[r2SCAN+rVV10] TiO2(101) (P42/mnm)/IrO2(101) junction (remark: it rests on a soft mode; an idealized interface; this method failed its lab check): inverse interface capacitance (electronic and ionic response) = 0.8 m²/F, relaxed-ion EOT penalty = 0.3 Å